formula, theory, remark, valence offset (film less substrate) [eV], conduction offset (film less substrate) [eV]
"cubic BeTe (110) grown on tetragonal AlGaAs2 (100) [zincblende (110)], lattice match 3", r²SCAN+rVV10, this method missed its lab check, -0.02, 0.64